First-principles data

Formula  Space group  Case  Method  Remark  Defect acceptor level above the valence band edge [eV]  Trap depth of the deepest defect level, relative to the nearest band edge [eV]
Ga2BiP  I-42d  Sn on Bi's site  a hydrogen-like model (on r2SCAN's band mass)  a hydrogen-like estimate  0.01  0.01